Calculated properties

[r²SCAN+rVV10] non-crystalline YHfO (atomic ratio Y:Hf:O = 18.2:18.2:63.6) (remark: a learned potential made the glass): average Born effective charge of Hf = 4.82 e, average Born effective charge of O = -2.47 e, average Born effective charge of Y = 3.81 e
[hybrid DFT (HSE06)] ditantalum boride (space group I4/mcm): calculated band gap Eg = 0.00 eV [experiment: band gap = 0 eV (C16 (Al2Cu type), a metal, no gap)]
[hybrid DFT (HSE06)] Pt5Rh (space group P-62m): E_form = 0.05 eV atom⁻¹
[DFT (r2SCAN)] SrCdTl (space group C2/m): ρ_calc = 7.50 g/cm^3, energy relative to competing phases = 6 meV per atom, atomization energy per atom = 2.08 eV atom⁻¹, total density of states (TDOS) at EF = 0.41 per eV per atom